First-principles data

AlGe2 (Pmma) by r²SCAN → unit cell volume 745.2 Å³, number of atoms in the cell 36